Computed values

Zn₃Pd₂Ni in P4/mmm was studied in r2SCAN, where its E above hull equals 16 meV per atom, its cohesive energy equals 3.34 eV/atom, its Fermi-level density of states equals 0.31 per eV per atom, its γ_band equals 4.38 mJ/(mol K²) and its mass density equals 9.84 g cm⁻³. In₅FeZr in P4/mmm was studied in r2SCAN, where its E above hull equals 86 meV per atom, its cohesive energy equals 3.32 eV/atom, its Fermi-level density of states equals 0.41 per eV per atom, its γ_band equals 6.79 mJ/(mol K²) and its mass density equals 7.97 g cm⁻³. Within r2SCAN, Sc2MnZnC in P4/mmm is found to have an E above hull of 0.0 meV per atom, a cohesive energy of 4.56 eV/atom, a Fermi-level density of states of 0.51 per eV per atom, a γ_band of 6.00 mJ/(mol K²) and a mass density of 4.64 g cm⁻³. La4InGa3 in R-3m was studied in r2SCAN, where its E above hull equals 64 meV per atom, its cohesive energy equals 3.95 eV/atom, its Fermi-level density of states equals 0.47 per eV per atom, its γ_band equals 8.88 mJ/(mol K²) and its mass density equals 6.56 g cm⁻³. TiPd4Zn3 in I4/mmm was studied in r2SCAN, where its E above hull equals 7 meV per atom, its cohesive energy equals 3.80 eV/atom, its Fermi-level density of states equals 0.27 per eV per atom, its γ_band equals 5.12 mJ/(mol K²) and its mass density equals 9.74 g cm⁻³. Within r2SCAN, Rb3LiHg2F9 in P-3m1 is found to have an E above hull of 0.0 meV per atom, a cohesive energy of 3.16 eV/atom, a Fermi-level density of states of 0.16 per eV per atom, a γ_band of 5.5 mJ/(mol K²), a mass density of 5.73 g cm⁻³ and a ΔH_f (incl. SOC) of -2.314 eV/atom. Within r2SCAN, SnGaY₄ in C2/c is found to have an E above hull of 87 meV per atom, a cohesive energy of 4.34 eV/atom, a Fermi-level density of states of 0.57 per eV per atom, a γ_band of 8.04 mJ/(mol K²), a mass density of 5.27 g cm⁻³ and a ΔH_f (incl. SOC) of -0.574 eV/atom. Within r2SCAN, FeY₄Te in Pnma is found to have an E above hull of 71 meV per atom, a cohesive energy of 4.37 eV/atom, a Fermi-level density of states of 0.69 per eV per atom, a γ_band of 9.84 mJ/(mol K²), a mass density of 5.53 g cm⁻³ and a ΔH_f (incl. SOC) of -0.463 eV/atom.